Compound  Symmetry  Theory  Result
monoclinic Sr₆PtN  C2/m  r2SCAN+rVV10  energy above the hull (EAH) 71 meV per atom; cohesive energy per atom 3.29 eV/atom; D(EF) 0.63 per eV per atom; band value of the electronic specific heat coefficient 11.92 mJ/(mol K²); ρ_calc 4.02 g/cm3; spin-orbit-corrected formation energy per atom -0.454 eV/atom
orthorhombic Ba₆Sr₂Ir  Immm  DFT (r2SCAN)  energy above the hull (EAH) 0.0 meV per atom; cohesive energy per atom 2.69 eV/atom; D(EF) 0.84 per eV per atom; band value of the electronic specific heat coefficient 17.82 mJ/(mol K²); ρ_calc 3.80 g/cm3; spin-orbit-corrected formation energy per atom -0.133 eV/atom
monoclinic Ca₃Ag₃Ga  C2/m  DFT (r2SCAN)  energy above the hull (EAH) 40 meV per atom; cohesive energy per atom 2.86 eV/atom; D(EF) 0.60 per eV per atom; band value of the electronic specific heat coefficient 9.94 mJ/(mol K²); ρ_calc 4.85 g/cm3
Ta4NiAs  I422  DFT (r2SCAN)  energy above the hull (EAH) 0.0 meV per atom; cohesive energy per atom 6.99 eV/atom; D(EF) 0.51 per eV per atom; band value of the electronic specific heat coefficient 7.26 mJ/(mol K²); ρ_calc 14.83 g/cm3; spin-orbit-corrected formation energy per atom -0.442 eV/atom
orthorhombic Sc₆Zn₅  Immm  DFT (r2SCAN)  energy above the hull (EAH) 92 meV per atom; cohesive energy per atom 3.15 eV/atom; D(EF) 0.88 per eV per atom; band value of the electronic specific heat coefficient 22.8 mJ/(mol K²); ρ_calc 4.59 g/cm3
cubic CaMn₇O₁₂  Im-3  r2SCAN+U  energy above the hull (EAH) 0.0 meV per atom; D(EF) 0.12 per eV per atom; band value of the electronic specific heat coefficient 5.8 mJ/(mol K²); ρ_calc 5.08 g/cm3
Hf2Ta3Ga4  P21/c  DFT (r2SCAN)  energy above the hull (EAH) 0.0 meV per atom; cohesive energy per atom 5.80 eV/atom; D(EF) 0.48 per eV per atom; band value of the electronic specific heat coefficient 10.26 mJ/(mol K²); ρ_calc 12.52 g/cm3; spin-orbit-corrected formation energy per atom -0.476 eV/atom
monoclinic Na₆TlSb₄  C2/c  r2SCAN+rVV10  energy above the hull (EAH) 61 meV per atom; cohesive energy per atom 2.24 eV/atom; D(EF) 0.06 per eV per atom; band value of the electronic specific heat coefficient 1.6 mJ/(mol K²); ρ_calc 4.37 g/cm3; spin-orbit-corrected formation energy per atom -0.394 eV/atom
orthorhombic HfZrPt  Pnma  DFT (r2SCAN)  energy above the hull (EAH) 0.0 meV per atom; cohesive energy per atom 6.75 eV/atom; D(EF) 0.62 per eV per atom; band value of the electronic specific heat coefficient 4.41 mJ/(mol K²); ρ_calc 12.51 g/cm3; spin-orbit-corrected formation energy per atom -0.858 eV/atom
TiV5Mn6  Cmmm  DFT (r2SCAN)  energy above the hull (EAH) 9 meV per atom; cohesive energy per atom 4.16 eV/atom; D(EF) 0.52 per eV per atom; band value of the electronic specific heat coefficient 14.6 mJ/(mol K²); ρ_calc 6.63 g/cm3
orthorhombic PaTcSiH₂  Cmcm  DFT (r2SCAN)  energy above the hull (EAH) 26 meV per atom; cohesive energy per atom 4.92 eV/atom; D(EF) 0.57 per eV per atom; band value of the electronic specific heat coefficient 6.70 mJ/(mol K²); ρ_calc 10.07 g/cm3; spin-orbit-corrected formation energy per atom -0.536 eV/atom
tetragonal Zr₃Zn  P4/mmm  DFT (r2SCAN)  energy above the hull (EAH) 29 meV per atom; cohesive energy per atom 4.77 eV/atom; D(EF) 1.01 per eV per atom; band value of the electronic specific heat coefficient 9.56 mJ/(mol K²); ρ_calc 6.69 g/cm3
tetragonal Mn₄Zn₅  I4/mmm  DFT (r2SCAN)  energy above the hull (EAH) 20 meV per atom; cohesive energy per atom 2.34 eV/atom; D(EF) 0.40 per eV per atom; band value of the electronic specific heat coefficient 8.37 mJ/(mol K²); ρ_calc 7.16 g/cm3
orthorhombic Li₂CuRhF₈  Cmmm  DFT (r2SCAN)  energy above the hull (EAH) 22 meV per atom; cohesive energy per atom 3.88 eV/atom; D(EF) 0.55 per eV per atom; band value of the electronic specific heat coefficient 15.5 mJ/(mol K²); ρ_calc 4.22 g/cm3
hexagonal Ca₂LaZn₆  P6/mmm  DFT (r2SCAN)  energy above the hull (EAH) 28 meV per atom; cohesive energy per atom 2.20 eV/atom; D(EF) 0.66 per eV per atom; band value of the electronic specific heat coefficient 14.04 mJ/(mol K²); ρ_calc 5.09 g/cm3
ScMg5  Cmmm  DFT (r2SCAN)  energy above the hull (EAH) 9 meV per atom; cohesive energy per atom 2.11 eV/atom; D(EF) 0.58 per eV per atom; band value of the electronic specific heat coefficient 8.22 mJ/(mol K²); ρ_calc 2.02 g/cm3
orthorhombic Cu₁₄AuAl  Amm2  DFT (r2SCAN)  energy above the hull (EAH) 21 meV per atom; cohesive energy per atom 3.89 eV/atom; D(EF) 0.29 per eV per atom; band value of the electronic specific heat coefficient 11.0 mJ/(mol K²); ρ_calc 9.59 g/cm3; spin-orbit-corrected formation energy per atom -0.045 eV/atom
rhombohedral Sc₈C₃OS₃  R-3m  DFT (r2SCAN)  energy above the hull (EAH) 27 meV per atom; cohesive energy per atom 6.12 eV/atom; D(EF) 0.35 per eV per atom; band value of the electronic specific heat coefficient 12.4 mJ/(mol K²); ρ_calc 3.62 g/cm3
rhombohedral Ni₄Be₃Si  R-3m  DFT (r2SCAN)  energy above the hull (EAH) 8 meV per atom; cohesive energy per atom 4.82 eV/atom; D(EF) 0.52 per eV per atom; band value of the electronic specific heat coefficient 9.84 mJ/(mol K²); ρ_calc 6.49 g/cm3
rhombohedral NaPb₂RhO₆  R3  DFT (r2SCAN)  energy above the hull (EAH) 55 meV per atom; cohesive energy per atom 4.07 eV/atom; D(EF) 0.23 per eV per atom; band value of the electronic specific heat coefficient 5.3 mJ/(mol K²); ρ_calc 8.10 g/cm3; spin-orbit-corrected formation energy per atom -1.098 eV/atom
hexagonal BaPtCu  P-6m2  DFT (r2SCAN)  energy above the hull (EAH) 82 meV per atom; cohesive energy per atom 4.38 eV/atom; D(EF) 0.35 per eV per atom; band value of the electronic specific heat coefficient 2.49 mJ/(mol K²); ρ_calc 8.88 g/cm3; spin-orbit-corrected formation energy per atom -0.478 eV/atom
tetragonal Co₂FeAl  P4/mmm  DFT (r2SCAN)  energy above the hull (EAH) 31 meV per atom; cohesive energy per atom 4.79 eV/atom; D(EF) 0.21 per eV per atom; band value of the electronic specific heat coefficient 1.96 mJ/(mol K²); ρ_calc 7.33 g/cm3
hexagonal PtAg₃  P-6m2  DFT (r2SCAN)  energy above the hull (EAH) 14 meV per atom; cohesive energy per atom 3.60 eV/atom; D(EF) 0.33 per eV per atom; band value of the electronic specific heat coefficient 3.08 mJ/(mol K²); ρ_calc 13 g/cm3; spin-orbit-corrected formation energy per atom -0.023 eV/atom
cubic NiInGe  F-43m  DFT (r2SCAN)  energy above the hull (EAH) 54 meV per atom; cohesive energy per atom 3.78 eV/atom; D(EF) 0.35 per eV per atom; band value of the electronic specific heat coefficient 2.46 mJ/(mol K²); ρ_calc 7.84 g/cm3
orthorhombic ordered Zr₀.₅Ti₀.₅Co  Cmcm  DFT (r2SCAN)  energy above the hull (EAH) 37 meV per atom; cohesive energy per atom 5.28 eV/atom; D(EF) 0.54 per eV per atom; band value of the electronic specific heat coefficient 2.56 mJ/(mol K²); ρ_calc 7.12 g/cm3
monoclinic YGa₃Al₂  C2/c  DFT (r2SCAN)  energy above the hull (EAH) 95 meV per atom; cohesive energy per atom 3.60 eV/atom; D(EF) 0.25 per eV per atom; band value of the electronic specific heat coefficient 3.48 mJ/(mol K²); ρ_calc 5.11 g/cm3
orthorhombic Sc₆C₂O  Pnnm  DFT (r2SCAN)  energy above the hull (EAH) 87 meV per atom; cohesive energy per atom 5.75 eV/atom; D(EF) 0.53 per eV per atom; band value of the electronic specific heat coefficient 11.16 mJ/(mol K²); ρ_calc 3.48 g/cm3
hexagonal Ti₅Si₃B  P6₃/mcm  DFT (r2SCAN)  energy above the hull (EAH) 33 meV per atom; cohesive energy per atom 5.67 eV/atom; D(EF) 0.70 per eV per atom; band value of the electronic specific heat coefficient 14.94 mJ/(mol K²); ρ_calc 4.43 g/cm3
orthorhombic Y₂CuP  Amm2  DFT (r2SCAN)  energy above the hull (EAH) 89 meV per atom; cohesive energy per atom 4.85 eV/atom; D(EF) 0.49 per eV per atom; band value of the electronic specific heat coefficient 4.64 mJ/(mol K²); ρ_calc 5.40 g/cm3
V4As3  C2/m  DFT (r2SCAN)  energy above the hull (EAH) 0.0 meV per atom; cohesive energy per atom 4.53 eV/atom; D(EF) 0.42 per eV per atom; band value of the electronic specific heat coefficient 7.00 mJ/(mol K²); ρ_calc 6.54 g/cm3
Ba4YbMn3O12  R-3m  r2SCAN+U  energy above the hull (EAH) 0.0 meV per atom; D(EF) 0.16 per eV per atom; band value of the electronic specific heat coefficient 7.6 mJ/(mol K²); ρ_calc 6.57 g/cm3; spin-orbit-corrected formation energy per atom -2.688 eV/atom
cubic SrMn₃Cr₄O₁₂  Im-3  r2SCAN+U  energy above the hull (EAH) 3 meV per atom; D(EF) 0.41 per eV per atom; band value of the electronic specific heat coefficient 19.4 mJ/(mol K²); ρ_calc 5.40 g/cm3